Computed values

CoNi (space group R-3m)
functional: r2SCAN
largest atomic magnetic moment: 1.93 μ_B
magnetization: 1.39 T
abs(P(E_F)): 71 %
energy gain of the FM state over the most stable alternative spin configuration: 25 meV per magnetic atom
experiment: Co0.5Ni0.5 (alloy, fcc, Fm-3m): saturation moment per atom = 1.173 μB (298 K); CoNi (Fm-3m): ordered moment = 1.8 μB (for Co, neutron diffraction)